Simulation summary

G₀W₀@r2SCAN predicts that ordered W₀.₇₅Mo₀.₂₅ (#225) has a lifetime of electrons at 2 eV by G0W0 of 14.8 fs, an inelastic mean free path of electrons at 2 eV by G0W0 of 8.7 nm, an inelastic mean free path of electrons at 5 eV by G0W0 of 1.9 nm, a lifetime of holes at 2 eV by G0W0 of 17.2 fs and an inelastic mean free path of holes at 2 eV by G0W0 of 9.4 nm.
G₀W₀@r2SCAN gives Zn₄Pt₂Y (#136) a lifetime of electrons at 2 eV by G0W0 of 7.3 fs, an inelastic mean free path of electrons at 2 eV by G0W0 of 2.8 nm, an inelastic mean free path of electrons at 5 eV by G0W0 of 0.9 nm, a lifetime of holes at 2 eV by G0W0 of 8.2 fs and an inelastic mean free path of holes at 2 eV by G0W0 of 4.4 nm.
G₀W₀@r2SCAN gives Nb2WRe (Fm-3m) a lifetime of electrons at 2 eV by G0W0 of 18.2 fs, an inelastic mean free path of electrons at 2 eV by G0W0 of 10.3 nm, an inelastic mean free path of electrons at 5 eV by G0W0 of 1.5 nm, a lifetime of holes at 2 eV by G0W0 of 9.6 fs and an inelastic mean free path of holes at 2 eV by G0W0 of 4.1 nm.
G₀W₀@r2SCAN gives Ba₂Ge₃ (#63) a lifetime of electrons at 2 eV by G0W0 of 4.5 fs, an inelastic mean free path of electrons at 2 eV by G0W0 of 2.5 nm, an inelastic mean free path of electrons at 5 eV by G0W0 of 0.8 nm, a lifetime of holes at 2 eV by G0W0 of 4.5 fs and an inelastic mean free path of holes at 2 eV by G0W0 of 0.9 nm.
G₀W₀@r2SCAN predicts that GaSr₄Si₃ (#25) has a lifetime of electrons at 2 eV by G0W0 of 4.2 fs, an inelastic mean free path of electrons at 2 eV by G0W0 of 1.77 nm, an inelastic mean free path of electrons at 5 eV by G0W0 of 0.7 nm, a lifetime of holes at 2 eV by G0W0 of 3.2 fs and an inelastic mean free path of holes at 2 eV by G0W0 of 1.0 nm.
G₀W₀@r2SCAN predicts that AlMgB₄ (#65) has a lifetime of electrons at 2 eV by G0W0 of 11.6 fs, an inelastic mean free path of electrons at 2 eV by G0W0 of 10.2 nm, an inelastic mean free path of electrons at 5 eV by G0W0 of 2.5 nm, a lifetime of holes at 2 eV by G0W0 of 13.7 fs and an inelastic mean free path of holes at 2 eV by G0W0 of 9.3 nm.
G₀W₀@r2SCAN predicts that Al₂ZnHf (#123) has a lifetime of electrons at 2 eV by G0W0 of 12.7 fs, an inelastic mean free path of electrons at 2 eV by G0W0 of 7.6 nm, an inelastic mean free path of electrons at 5 eV by G0W0 of 1.6 nm, a lifetime of holes at 2 eV by G0W0 of 14.3 fs and an inelastic mean free path of holes at 2 eV by G0W0 of 9.2 nm.